{"compound": "Ba4Nb2WO12", "space_group": "R3m", "system": "temp. 300 K", "method": "DFT (r2SCAN)", "ω at 50% κph accumulation (100 nm grains) [cm⁻¹]": 59, "ω at 90% κph accumulation (100 nm grains) [cm⁻¹]": 305}
{"compound": "Mg4Au2Sn", "space_group": "R-3m", "method": "DFT (r2SCAN)", "B0 [GPa]": 59}
{"compound": "Ta2Fe", "space_group": "P-3m1", "method": "DFT (r2SCAN)", "per-atom electron population of the occupied Ta(5d) states": 4.1, "Ta 5d-band center vs. EF (occupied states) [eV]": -2.24, "per-atom electron population of the occupied Fe(3d) states": 6.8, "Fe 3d-band center vs. EF (occupied states) [eV]": -2.16}
{"compound": "Ga5AlP2As4", "space_group": "R3", "system": "+2.4% [1-100] uniaxial strain", "method": "SevenNet-0 (machine-learned potential)", "remark": "without LO-TO splitting", "highest optical phonon frequency at Γ [cm⁻¹]": 364}
{"compound": "amorphous Si18.6Sr12.4Sc7.8O61.2", "method": "DFT (r2SCAN)", "remark": "a learned potential made the glass", "per-atom formation energy [eV/atom]": -3.222}
{"compound": "Rh2O3", "space_group": "Immm", "system": "(150) surface", "method": "DFT (r2SCAN)", "WF [eV]": 5.17}
{"compound": "RuSi(100) (P213) contacted by Ta4N5(001) (I4/m)", "method": "r2SCAN+rVV10 with HSE06 band edges", "remark": "this method failed a lab check: a barrier's change between two metals on one substrate", "ΦBn [eV]": 0.44, "ΦBp [eV]": 0.26}
{"compound": "Sc3PtO", "space_group": "Pm-3m", "method": "hybrid DFT (HSE06)", "density of states N(E) averaged over approximately EF ± 0.2 eV [states/eV per atom]": 0.911}
{"compound": "Cu2MgSiTe3S(110) surface", "space_group": "Cm", "method": "r2SCAN+rVV10", "surface energy [J/m^2]": 0.53}
{"compound": "CuVS2", "space_group": "R3m", "method": "DFT (r2SCAN)", "remark": "With all its spins parallel, the crystal lies 75 meV per spin above this order in r2SCAN, which is far less than in the model. So its spins don't follow the model, and none of these values can be relied on", "average on-site plus induced spin moment μs per V [Bohr magnetons]": 0.96}
{"compound": "KFe2I8", "space_group": "C2/m", "method": "r2SCAN+U+rVV10 shifted to the HSE06 gap", "RI (long-wavelength limit)": 2.34, "high-frequency relative permittivity": 5.46, "index of refraction at 589 nm": 2.58, "long-wavelength birefringence": 0.643, "birefringence value (Δn) at λ = 589 nm": 0.876, "direct absorption onset at α = 1 μm⁻¹ [eV]": 1.31}
{"compound": "R-3m AgInO2(01-12) on P21/c La2SiO5(010)", "method": "r2SCAN+rVV10", "work of separation [J/m^2]": 1.25, "minimum atom–atom distance between film and substrate [Å]": 2.22, "interfacial dipole [eV]": 1.03}
{"compound": "BaLa2In2S7", "space_group": "Pbam", "method": "r2SCANh", "unit-cell parameter a [Å]": 11.671, "lattice constant b [Å]": 12.496, "lattice constant c [Å]": 4.083}
{"compound": "Ni13Al3", "space_group": "Amm2", "system": "Si substituting for Al (next to 2 Al and 10 Ni), 1 in 6", "method": "DFT-PBEsol", "substitution energy [eV]": -0.28}
{"compound": "Ba2Sc2O5", "space_group": "Ima2", "method": "DFT (r2SCAN)", "remark": "signs depend on the cell's orientation", "piezoelectric coefficient d15 [pC/N]": -5.9, "piezoelectric coefficient d24 [pC/N]": -1.4, "piezoelectric coefficient d31 [pC/N]": -6.7, "piezoelectric coefficient d32 [pC/N]": 1.9, "piezoelectric coefficient d33 [pC/N]": 2.9}
{"compound": "Pu2Br4F", "space_group": "R-3m", "method": "r2SCAN+rVV10", "magnetization M [μB per atom]": 1.57}